Calculated properties

Within PBEsol, CoNi₂Se₄ (C2/m) is found to have a conventional cell volume of 219.0 Å³ and a number of atoms in the cell of 14.